First-principles data

Compound & Space group & Method & Theoretical band gap [eV] \\
\hline
BaMg$_{3}$Se$_{4}$ & P$\bar{3}$m1, no. 164 & hybrid DFT (HSE06) & 2.0 \\